Ni2CuAuN (space group P4/mmm, tetragonal) by r2SCAN → ε_1 at 633 nm 7.3, Im(ε) at 633 nm 18